Simulation summary

Compound, Symmetry, Method, Remark, Magnetic moment [μB per formula unit]
I₆Pb₂V, C2/m, DFT-HSE06, another spin order may be lower, 3.00
Al₃Co₃Ni₂Ti₂, P4mm, DFT-r2SCAN, another spin order may be lower, 2.97
CoPSe, P2₁3, DFT-r2SCAN, -, 0.00
AlMnPS₃Si, P3m1, r²SCAN+rVV10, -, 0.00
CuNb3O8, P21/c, r²SCAN+rVV10, -, 0.00
Co₂NiTe₄, Fd3̄m, DFT-r2SCAN, -, 0.00
Pu2C3-type C₃La₂, -, DFT-PBE, -, 0.00
Br₄Cl₂Pt₃Te, Pm, rev-vdW-DF2, -, 0.00
SrSb2S4, R-3m, r²SCAN+rVV10, -, 0.00
MnFe3Co2Pt4, Pmm2, DFT-r2SCAN, another spin order may be lower, 18.75
CuIrNi₂, Cmmm, DFT-r2SCAN, -, 1.31
CoPtY₂, P4/mmm, DFT (LDA), -, 0.15
LuPd, Cmcm, r²SCAN+rVV10, -, 0.00
Ni₂O₆ScTa, R3, AM05+SOC, -, 0.00
AgS₃Ta, Cmcm, rev-vdW-DF2, -, 0.00
Mg₄Sb₃Tl, P4/mmm, DFT-r2SCAN, -, 0.00
Be₄S₃Te, Pmc2₁, DFT-HSE06, -, 0.00
MoO₂, Pa3̄, DFT-HSE06, another spin order may be lower, 2.00
Bi₂O₆S, C2/c, DFT-HSE06, -, 0.00
SSi, Cmc2₁, r²SCAN+rVV10, -, 0.00
B₃MoNi₁₀, Fm3̄m, DFT-r2SCAN, -, 0.00
I₃NeW, P6̄, r²SCAN+rVV10, -, 0.00
Al₃Au₂Pb, P3̄m1, DFT-r2SCAN, -, 0.00
InNiRhSc, F4̄3m, DFT-r2SCAN, -, 0.57